First-principles data

| crystal | symmetry | measured | functional | result |
|---|---|---|---|---|
| HfO2 | P42/nmc | HfO2 (phase not stated): electronic permittivity 4 (from refractive index squared) | PBE | mean electronic relative permittivity 5.024 |
| YScSe2 | R-3m | - | linear response in LDA | largest Stoner factor 0.44 |